Simulation summary

Compound & Symmetry & Case & Theory & Remark & Result \\
\hline
In7Sn5 & Pmm2 & Al substituting for Sn (next to 6 In and 6 Sn), 20% Al & mBEEF & doubtful & electronic DOS in a window of about ±0.4 eV centered on the Fermi energy 0.439 states/eV per atom \\
Rh-Ga-Al compound RhGa$_4$Al & #140 & - & optB88-vdW & - & electronic DOS in a window of about ±0.4 eV centered on the Fermi energy 0.375 states/eV per atom \\
Ba-Au-Cu compound BaAuCu & #187 & - & HSE06 & doubtful & electronic DOS in a window of about ±0.4 eV centered on the Fermi energy 0.331 states/eV per atom \\
hafnium tantalum vanadium germanide (HfTaV$_2$Ge$_2$) & #99 & neutral Hf-on-vanadium antisite, 24-atom host supercell & r²SCAN & - & electronic DOS in a window of about ±0.4 eV centered on the Fermi energy 0.431 states/eV per atom \\
copper iron antimonide (CuFeSb) & #166 & Li substitutional on Cu (6-fold site), substituted fraction x = 1/8 & PBEsol & - & electronic DOS in a window of about ±0.4 eV centered on the Fermi energy 0.753 states/eV per atom; DOS spin polarization near E$_F$ -41.08 %; net spin magnetisation per cell 13.91 μB; maximum atom-resolved spin moment 1.905 μB \\
LaY3Se4 & Pm-3m & - & PBEsol & - & electronic DOS in a window of about ±0.4 eV centered on the Fermi energy 0.496 states/eV per atom; ω$_{max}$(Γ) of the simulation cell 226.3 1/cm; mixing energy relative to LaSe and YSe in the Fm-3m structure 30.54 meV atom⁻¹ \\
tantalum ruthenium boride (TaRu$_3$B) & #221 & W substitutional on Ta, substituted fraction x = 1/8 & rMS-RPBEl & - & electronic DOS in a window of about ±0.4 eV centered on the Fermi energy 0.304 states/eV per atom \\
hexagonal Fe6 Ge6 U1 & P6/mmm, hexagonal & Si$_\text{Ge}$ (site 3 of 3), 16.7% Si doping & r²SCAN & - & electronic DOS in a window of about ±0.4 eV centered on the Fermi energy 0.717 states/eV per atom; DOS spin polarization near E$_F$ 0.86 %; net spin magnetisation per cell 15.73 μB; maximum atom-resolved spin moment 2.516 μB \\